Simulation summary

DFT-PBEsol run on Ca3Sb2P [P-62m] finished: unit cell volume = 344.9 Å³, number of atoms in the cell = 12
DFT-PBEsol run on NpZr2C2N [P4/nmm, No. 129] finished: unit cell volume = 156.7 Å³, number of formula units Z = 2